At the PET-OMAD-S (machine-learned potential) level, CuAlTe2 (space group I-42d) shows a cell volume per atom of 27.0 Å3/atom.
According to r2SCAN, Tb2NiN2 (space group I4/mmm) has an elastic shear modulus of 90 GPa and an elastic modulus of 226 GPa.
At the r2SCAN level, InS2H (space group P2_1/m, No. 11) shows a net spin moment of 0.00 μ_B/atom.
At the PBEsol with the coupling to phonons level, SrYPt2As2 (space group P63/mmc) shows a linear specific heat coefficient of 7.05 mJ/(mol K²).
According to HSE06, Al2Ca3Te2O12 (space group P1, No. 1) has a computed E_g^dir of 4.21 eV.
At the r2SCAN level, GeZrO4 (space group P-4m2) shows a lowest optical phonon frequency at Γ (imaginary shown as negative) of -58.61 cm⁻¹.
At the r2SCAN level, Ga3Os7Ta2Zr2 (space group R-3m, No. 166) shows a bulk modulus K of 259 GPa.
At the r2SCAN level, CoW3B (space group Cmcm, No. 63) shows a crystal density of 15.70 g/cm3, an energy relative to the most stable decomposition products of 307 meV per atom, a cohesive energy per atom of 6.88 eV atom⁻¹ and a total DOS at the Fermi energy of 0.53 per eV per atom.